crystal  space group  functional  result
tetragonal ordered Mg₀.₅Cd₀.₅Se  P4̄m2  r2SCAN+rVV10  average self-force constant of Mg 98 N/m; average self-force constant of Cd 91 N/m; average self-force constant of Se 116 N/m
triclinic SrVF₆  P1̄  r2SCAN+U  average self-force constant of Sr 67 N/m; average self-force constant of V 562 N/m; average self-force constant of F 132 N/m